BaZn2As2O8 (space group P21/c, #14), As-site vacancy, 4e site, x = 0.06, y = 0.09, z = 0.74, in the growth limit that most favours the defect by r²SCAN with HSE06 band edges -> midgap formation energy 6.29 eV
MoNdO4Br (space group P-1, #2), substitutional Mg impurity at the Nd site, Wyckoff position 2i (0.14, 0.13, 0.73), at the chemical potential limit that most favours the defect by r²SCAN with HSE06 band edges (remark: further charges may be stable) -> midgap formation energy 2.00 eV